Computed values

Compound & Space group & Case & Method & Remark & Result \\
\hline
BaAg$_{3}$Al$_{2}$ & Cmcm, orthorhombic & - & r²SCAN & - & R at λ = 450 nm 51 %; R at λ = 550 nm 52 %; R at λ = 633 nm 58 %; R at λ = 650 nm 60 % \\
YAsOSe$_{2}$ & P4/nmm, tetragonal & holes in the valence band & r²SCAN+SOC & The undoped crystal's own electrons and holes change the coefficient by 10 μV/K or more up to 10¹⁸ per cm³ at 300 K, up to 10¹⁹ at 600 K and up to 10²⁰ at 900 K, and the second set's often at heavier doping and lower temperature too. Those values, of which some even have their sign reversed, hang on the gap, and on giving electrons and holes the same relaxation time. r2SCAN usually makes a gap too narrow & maximum S²σ/τ at 600 K 140 ×10¹⁰ W/(m K² s); maximum S²σ/τ at 900 K 180 ×10¹⁰ W/(m K² s) \\